Computed values

thortveitite-type Cd2As2O7 | PBE | unit cell volume 317.2 Å³ | number of formula units Z 2
InGaAl2As2Sb2 (Cc) | PBE | unit cell volume 900.6 Å³ | number of formula units Z 4
Ta2RhB2 (P4/mbm) | r2SCAN | unit cell volume 118.1 Å³ | number of formula units Z 2
ordered GaP0.25As0.5Sb0.25 (Pmm2) | PET-OMat-S (machine-learned potential) | unit cell volume 195.7 Å³ | number of atoms in the cell 8 | volume per atom 24.46 Å³